First-principles data

Crystal	Space group	Functional	Reflectivity (450 nm) [%]	Reflectivity (550 nm) [%]	Reflectivity (633 nm) [%]	Reflectivity (650 nm) [%]
B2 TiBe	-	r²SCAN	57	58	55	54
Pd6Ag5As	Immm	r²SCAN	51	58	62	63
MgNi4Rh	F-43m, cubic	r²SCAN	59	59	59	59
Ni4IrPd	P4/mmm, tetragonal	r²SCAN	65	69	75	75